Calculated properties

According to DFT-LDA, the point defect Rb_Cs in CsBF4 (cesium tetrafluoroborate) (Pnma) (1 in 4) has a calculated largest Eg near the Fermi energy of 7.521 eV and a calculated E_LUMO − E_HOMO of 7.521 eV.
At the r²SCAN+U level, Na2CoCl4 (sodium tetrachlorocobaltate) (Pnma) shows an energy above the hull (EAH) of 6 meV/atom and a volumetric mass density of 2.33 g/cc.